Calculated properties

rhombohedral Pb$_2$ZrTiO$_6$ (No. 160) was studied in GGA-PBEsol, where its unit cell volume (hexagonal axes, 30 atoms) equals 399.5 Å³.